{"compound": "Y3NiAl3Ge2", "space_group": "P-62m", "method": "DFT (PBEsol)", "unit cell volume [Å³]": 169.3, "number of atoms in the cell": 9}
{"compound": "rhombohedral bismuth telluride (Bi2Te3)", "space_group": "R-3m, no. 166", "method": "PBE+D3(BJ)", "unit cell volume (hexagonal axes, 15 atoms) [Å³]": 502.7, "volume per atom [Å³]": 33.51}
{"compound": "rhombohedral strontium nitride hydride (Sr2NH)", "space_group": "R-3m, no. 166", "method": "r²SCAN+rVV10", "volume of the conventional unit cell (hexagonal axes, 12 atoms) [Å³]": 233.9}
{"compound": "trigonal Zn3S2Se", "space_group": "P31m, no. 157", "method": "SevenNet-0 (machine-learned potential)", "unit cell volume [Å³]": 256.1, "number of atoms in the cell": 12}
{"compound": "Sc3Si", "space_group": "Pnma", "method": "DFT (PBEsol)", "unit cell volume [Å³]": 337.9, "number of atoms in the cell": 16, "volume per atom [Å³]": 21.12}
{"compound": "monoclinic CdSbO2Cl", "space_group": "P2_1/m, no. 11", "method": "CHGNet 0.3.0 (machine-learned potential)", "volume of the unit cell [Å³]": 189.7, "number of formula units Z": 2}
{"compound": "orthorhombic La4Rh3Ga", "space_group": "Pmm2, no. 25", "method": "r2SCAN meta-GGA", "volume of the unit cell [Å³]": 197.9, "number of formula units Z": 1, "volume per atom [Å³]": 24.74}
{"compound": "filled skutterudite CeRu4Sb12", "method": "DFT (PBE)", "unit cell volume [Å³]": 823.8, "number of formula units Z": 2}
{"compound": "monoclinic InSbS4", "space_group": "P2/m, no. 10", "method": "r²SCAN+rVV10", "conventional cell volume [Å³]": 138.2, "number of formula units Z": 1}
{"compound": "trigonal MgZn2Te3", "space_group": "P3m1, no. 156", "method": "PET-OMat-S (machine-learned potential)", "cell volume [Å³]": 374.4, "number of atoms in the cell": 12}
{"compound": "monoclinic aluminum orthoborate (AlBO3)", "space_group": "P2_1/c, no. 14", "method": "r2SCAN meta-GGA", "unit cell volume [Å³]": 308.8, "number of atoms in the cell": 40}
{"compound": "cubic SrScAu2", "space_group": "Fm-3m, no. 225", "method": "r2SCAN meta-GGA", "unit cell volume (Z = 4) [Å³]": 369.8, "volume per atom [Å³]": 23.11}
{"compound": "hexagonal tantalum arsenide (TaAs)", "space_group": "P-6m2, no. 187", "method": "DFT-LDA", "volume of the unit cell [Å³]": 33.39, "number of atoms in the cell": 2, "volume per atom [Å³]": 16.69}
{"compound": "tetragonal YCuBi2", "space_group": "P4/nmm, no. 129", "method": "r2SCAN meta-GGA", "conventional cell volume (Z = 2) [Å³]": 197.4, "volume per atom [Å³]": 24.67}
{"compound": "hexagonal ruthenium monoboride (RuB)", "space_group": "P6_3/mmc, no. 194", "method": "SOGGA", "unit cell volume (4 atoms) [Å³]": 39.50}
{"compound": "orthorhombic perrhenyl fluoride (ReO3F)", "space_group": "Cmc2_1, no. 36", "method": "r²SCAN+rVV10", "unit-cell volume (20 atoms) [Å³]": 250.6}
{"compound": "tetragonal Ba2PdLi3Ga4", "space_group": "P-4m2, no. 115", "method": "DFT (PBEsol)", "unit cell volume (Z = 1) [Å³]": 222.5, "volume per atom [Å³]": 22.25}
{"compound": "orthorhombic Hf3TiCN3", "space_group": "Pmmm, no. 47", "method": "r2SCAN meta-GGA", "unit-cell volume (Z = 1) [Å³]": 90.53, "volume per atom [Å³]": 11.32}
{"compound": "orthorhombic In3GaAlSb5", "space_group": "Imm2, no. 44", "method": "DFT (PBEsol)", "volume of the unit cell [Å³]": 644.5, "number of atoms in the cell": 20}
{"compound": "tetragonal AgIn3Sb2Te2", "space_group": "P-4m2, no. 115", "method": "r²SCAN+rVV10", "unit cell volume (Z = 1) [Å³]": 272.6}
{"compound": "delafossite ScCuO2", "space_group": "R-3m, no. 166", "method": "PET-OMAD-S (machine-learned potential)", "unit cell volume (hexagonal axes, Z = 3) [Å³]": 150.6}
{"compound": "Ba(O2)F3", "space_group": "P-1", "method": "r²SCAN+rVV10", "unit-cell volume [Å³]": 199.8, "number of formula units Z": 2, "volume per atom [Å³]": 16.65}
{"compound": "tetragonal SrNiCoSn2", "space_group": "P4/nmm, no. 129", "method": "CHGNet 0.3.0 (machine-learned potential)", "conventional cell volume [Å³]": 208.6, "number of formula units Z": 2}
{"compound": "monoclinic TaNbO5", "space_group": "P2_1/m, no. 11", "method": "SevenNet-l3i5 (machine-learned potential)", "unit-cell volume (14 atoms) [Å³]": 201.7}